1. P6 Sc5 Ti1 in No. 12: DFT-r2SCAN mean imaginary part of the interband dielectric function from 800 to 2500 nm 10
2. CrNi5As in P4/mmm: DFT-r2SCAN Cr 3d partial density of states at the Fermi level per eV per Cr atom 2.41, Ni 3d partial density of states at the Fermi level per eV per Ni atom 0.75, As 4s partial density of states at the Fermi level per eV per As atom 0.047, As 4p partial density of states at the Fermi level per eV per As atom 0.22
3. O9 Ta3 Y1 in No. 62: DFT-r2SCAN EFG Vzz (Y) 7.91 ×10²¹ V/m², EFG asymmetry (Y) 0.66
4. F3 S1 Sr3 in No. 148, calculated at 300 K: DFT-r2SCAN cubic-to-harmonic force ratio in percent at classical thermal displacements 21, four-phonon percentage of the total scattering rate of heat-carrying phonons 5, off-diagonal contribution to lattice thermal conductivity in percent 7
5. α-CoSO4: r2SCAN+U EFG Vzz (Co) -8.91 ×10²¹ V/m², EFG asymmetry (Co) 0.23, Co quadrupolar coupling magnitude 90.5 MHz, highest ν_NQR(Co) 19.3 MHz, EFG Vzz (S) 0.82 ×10²¹ V/m², EFG asymmetry (S) 0.37
6. C4H7Cl3O in No. 14: r2SCAN+rVV10 EFG Vzz (O) -18.5 ×10²¹ V/m², EFG asymmetry (O) 0.29, O quadrupolar coupling magnitude 11.4 MHz, highest ν_NQR(O) 3.38 MHz
7. ordered K0.5Li1.5O in No. 14: DFT-r2SCAN hull distance 44 meV atom⁻¹, atomization energy per atom 3.61 eV per atom, mass density 2.23 g/cm3
8. ordered BaGa0.5Al1.5 in No. 25: DFT-r2SCAN modulus of rigidity 27.8 GPa, modulus of elasticity 67.2 GPa, transverse contraction ratio 0.21, mass density 3.84 g/cm3, modulus of hydrostatic compression 37.7 GPa, Ranganathan–Ostoja-Starzewski anisotropy index 0.19
9. Co4 Mn1 Nb1 in No. 216: r2SCAN + SOC Nb orbital moment for magnetization along the a axis -0.022 Bohr magnetons, Mn orbital moment for magnetization along the a axis 0.019 Bohr magnetons, Co orbital moment for magnetization along the a axis 0.078 Bohr magnetons
10. CrHfN in P4/nmm: r2SCAN + SOC hafnium orbital moment m_orb for S ∥ c -0.004 Bohr magnetons
11. Cs1 S4 Si1 Tb1 in No. 19: r2SCAN+rVV10 and r2SCAN (remark: signs depend on the cell's orientation) d14 coefficient 0.0 pC/N, d25 coefficient 2.6 pC/N, d36 coefficient -2.1 pC/N
12. Ba2 H1 N1 in No. 166: DFT-r2SCAN average Bader charge of Ba 1.31 e, average Bader charge of N -1.84 e, average Bader charge of H -0.78 e
13. Eu1 K1 O3 Pd1 in No. 12: DFT-r2SCAN fully spin-polarised energy range at the top of the valence band 0.04 eV, energy of the other spin channel's band edge above the conduction band minimum 0.74 eV
14. O18 Pb2 Sn1 Sr3 Ti6 in No. 38: HSEsol magnetic moment 0.00 Bohr magnetons per atom
15. S4 Sr3 Y1 in No. 65: r2SCAN+rVV10 free-carrier plasma energy without interband screening 3.39 eV, lowest unscreened intraband plasma energy over electric-field directions 3.20 eV, energy of the lowest plasmon mode 1.61 eV, spectral width of the transmission window above the plasmon 2.32 eV, solar absorptance of an opaque sample 67 %, VLT (10 nm film) 95 %
16. sulvanite-type Cu3TaTe4, native tellurium interstitial, defect formation energy minimized over growth conditions: r2SCAN+rVV10 with HSE06 band edges (remark: further charges may be stable) formation energy in the +1 charge state with the Fermi level at the valence band maximum 1.95 eV, formation energy in the 0 charge state with the Fermi level at the valence band maximum 2.60 eV, formation energy in the -1 charge state with the Fermi level at the valence band maximum 4.39 eV, formation energy in the -2 charge state with the Fermi level at the valence band maximum 6.78 eV
17. C4H4O2 in No. 2, pressure: 2 GPa: MN15-L (remark: doubtful) electron effective mass 1.95 m_e
18. amorphous Ta94Nb6 oxide: r2SCAN+rVV10 (remark: a learned potential made the glass) ρ 7.195 g/cm3, modulus of elasticity 96.316 GPa, mean cation coordination number 5.708, average distance between bonded atoms 1.964 Å, energy of formation -3.013 eV per atom
19. Cs2Au2SeS in Amm2: r2SCAN+rVV10 EFG Vzz (Se) -26.9 ×10²¹ V/m², EFG asymmetry (Se) 0.18, EFG Vzz (S) -12.1 ×10²¹ V/m², EFG asymmetry (S) 0.17, S quadrupolar coupling magnitude 20.2 MHz, highest ν_NQR(S) 10.2 MHz
20. SrBi2Te4 in R-3m, at 300 K: r2SCAN+rVV10 median mean free path Λ of thermal energy carriers 29 nm, median velocity of the phonons responsible for heat conduction 1.3 km s⁻¹, thermal-conductivity-weighted median phonon lifetime 22 ps
21. ScCuGa in Pnma: DFT (LDA) density of electronic states g(E) within roughly 0.4 eV on either side of the Fermi level 0.606 states/eV per atom
22. amorphous Ge-doped SiO2 (8 cation % Ge): r2SCAN+rVV10 (remark: a learned potential made the glass; the cells have voids) 300 K min. thermal conductivity (Cahill-Pohl) 1.0 W/mK, high-temperature limit of the Cahill-Pohl minimum thermal conductivity 1.2 W/mK, longitudinal sound velocity 5.88 km s⁻¹, transverse elastic wave velocity 3.56 km s⁻¹
23. C8H24F6N7NiP in P-1, (010) surface, ending in 2 H over H and C3H, from the bulk band edges: r2SCAN+rVV10 surface electron affinity (EA) 1.66 eV
24. As1 Cu1 F1 Pu1 in No. 129: DFT-r2SCAN magnetic moment 0.00 Bohr magnetons per atom
25. pseudowollastonite-type SrGeO3 in C2/c: a fit to the RPA's screening (on r2SCAN's bands) screening parameter μ 1.35 Å⁻¹
26. V1 W1 in No. 227: DFT-r2SCAN density of electronic states g(E) within roughly 0.2 eV on either side of the Fermi level 0.911 states/eV per atom, mean Fermi speed 5.055 10⁵ m/s
27. Fe3Pd in Pmmn: PBEsol+SOC magnetic moment 2.14 Bohr magnetons per atom
28. Co1 Ni3 in No. 194: DFT-r2SCAN modulus of rigidity 80 GPa
29. Al2 C2 Nb1 Zr3 in No. 156: DFT-r2SCAN plasma frequency ωp 3.18 eV, root mean square (RMS) electron velocity on the Fermi surface 4.07 ×10⁵ m/s, λ × ρ0 21.9 ×10⁻¹⁶ Ω m², ħω_p,min 2.50 eV, maximum plasma energy ħω_p 3.48 eV, resistivity–mean free path product along the best axis 19.6 ×10⁻¹⁶ Ω m²
30. Ag6 Mg2 Sn1 in No. 12: DFT-r2SCAN heat of formation -0.10 eV per atom
31. HfS3 in P21/m: r2SCAN+rVV10 energy per unit area required to peel a layer from the bulk 20.9 meV/Å², exfoliation energy E_exf (dispersion term omitted) 4.73 meV/Å²
32. Ge1 Mn2 in No. 62: DFT-r2SCAN Mn 3d partial density of states at the Fermi level per eV per Mn atom 0.64, Ge 4s partial density of states at the Fermi level per eV per Ge atom 0.019, Ge 4p partial density of states at the Fermi level per eV per Ge atom 0.38